crystal, space group, functional, mean atomic volume [Å³ per atom]
YMg2PO6, R-3, r²SCAN+rVV10, 10.2